DFT results

Task: estimate the r2SCAN+rVV10 result for trigonal MgCdSeS (P3m1).
Answer: electron mass (in the ab plane) 0.20 m_e and electron mass (along c) 0.21 m_e

Task: estimate the r2SCAN+rVV10 result for IrHBr4 (C2/c).
Answer: calculated least direct gap with spin-orbit coupling 1.95 eV

Task: estimate the r2SCAN+SOC result for monoclinic InAl4Sb5 (Cm).
Answer: volume 30.5 Å³ per atom

Task: estimate the DFT-HSE06 result for Mg substituting for Al or In at the In0.5Al0.5As/InP(001) interface (1.43×10¹⁴ cm⁻²).
Answer: segregation energy (from the interior of InP) -0.07 eV, segregation energy (from the interior of In0.5Al0.5As) 0.02 eV and partition energy (inside In0.5Al0.5As less inside InP) -0.09 eV